Computed values

crystal & symmetry & theory & result & measured \\
\hline
BaBi(SeO3)2Cl & Cmc2_1 & r²SCAN & electronic dielectric constant 3.99; ε_ion 17.8; refractive index 2.00; Δn 0.133; reflectance in the transparent region below the gap 0.111; clamped-ion polarisability 22.0 Å³ per formula unit & - \\
TiRuIrGa & F-43m & HSE & electronic dielectric constant 26.8; refractive index 5.17; Δn 0.000; reflectance in the transparent region below the gap 0.457; clamped-ion polarisability 12.0 Å³ per formula unit & - \\
CaMn2SnO6 & R3 & r²SCAN+U and HSE06 & electronic dielectric constant 5.92; ε_ion 8.23; refractive index 2.43; Δn 0.146; reflectance in the transparent region below the gap 0.174; clamped-ion polarisability 17.3 Å³ per formula unit & - \\
ramanite-(Rb) (RbB5O6(OH)4·2H2O) & - & HSE & electronic dielectric constant 2.10; refractive index 1.45; Δn 0.058; reflectance in the transparent region below the gap 0.034; clamped-ion polarisability 17.8 Å³ per formula unit & - \\
alpha-PtO2 & P-3m1 & HSE & electronic dielectric constant 6.97; refractive index 2.64; Δn 1.121; reflectance in the transparent region below the gap 0.203; clamped-ion polarisability 5.40 Å³ per formula unit & - \\
BiGeSbO6 & P312 & r²SCAN & electronic dielectric constant 4.63; ε_ion 20.0; refractive index 2.15; Δn 0.000; reflectance in the transparent region below the gap 0.134; clamped-ion polarisability 15.0 Å³ per formula unit & - \\
Ba4Sn3O10 & I4/mmm & HSE & electronic dielectric constant 3.99; refractive index 2.00; Δn 0.007; reflectance in the transparent region below the gap 0.111; clamped-ion polarisability 30.5 Å³ per formula unit & - \\
InRuO4 & P2/c & HSE & electronic dielectric constant 6.63; refractive index 2.58; Δn 0.263; reflectance in the transparent region below the gap 0.194; clamped-ion polarisability 10.9 Å³ per formula unit & - \\
rubidium niobate & Cmcm & r²SCANh & electronic dielectric constant 2.96; min. optical phonon freq. (Γ point) -53 cm⁻¹; top of the phonon spectrum at Γ with the LO–TO correction applied 941 cm⁻¹ & - \\
spinel Cu2GeO4 & I41/amd & PBEsol+U & electronic dielectric constant 5.50; ε_ion 5.60; refractive index 2.34; Δn 0.415; reflectance in the transparent region below the gap 0.162; clamped-ion polarisability 10.6 Å³ per formula unit & - \\
beta-BaMo2TeO9 & - & HSE & electronic dielectric constant 4.09; refractive index 2.02; Δn 0.120; reflectance in the transparent region below the gap 0.114; clamped-ion polarisability 22.3 Å³ per formula unit & size of the birefringence 0.97 (β, monoclinic, single crystal, at 499654 nm, size of n_z - n_y (dielectric axes), n_y larger, at 0.6 THz, terahertz time-domain spectroscopy) \\
cesium aluminum hydride & Pnma & HSE & electronic dielectric constant 2.48; refractive index 1.58; Δn 0.004; reflectance in the transparent region below the gap 0.050; clamped-ion polarisability 9.34 Å³ per formula unit & - \\